DFT results

Calculations on tetragonal TaCu5 (space group No. 123) with EAM (force field) yield a unit-cell volume (Z = 1) of 76.21 Å³.

Calculations on monoclinic GeSi5N8 (space group No. 6) with PET-OMat-S (machine-learned potential) yield a unit-cell volume of 153.2 Å³, a number of formula units Z of 1 and a volume per atom of 10.95 Å³.

Calculations on trigonal Ti3TeSe5 (space group No. 157) with r2SCAN+D3(BJ) yield a unit-cell volume of 205.6 Å³ and a number of formula units Z of 1.

With optPBE-vdW, we obtain for monoclinic ZrTe3 (zirconium tritelluride) (space group No. 11) a unit-cell volume (Z = 2) of 245.5 Å³ and a volume per atom of 30.68 Å³.

Calculations on monoclinic Co2GaAs (space group No. 4) with PBE yield a unit-cell volume (8 atoms) of 100.9 Å³ and a volume per atom of 12.61 Å³.

Calculations on Ca2ScBiO6 (space group Fm-3m) with SevenNet-0 (machine-learned potential) yield a unit-cell volume (Z = 4) of 565.0 Å³ and a volume per atom of 14.13 Å³.

Calculations on monoclinic NiTlSe (space group No. 12) with HISS yield a unit-cell volume of 277.1 Å³ and a number of atoms in the cell of 12.

Calculations on C2H8B2F6LiNO (space group Cmcm) with r2SCAN+rVV10 yield a unit-cell volume of 754.3 Å³, a number of formula units Z of 4 and a volume per atom of 8.980 Å³.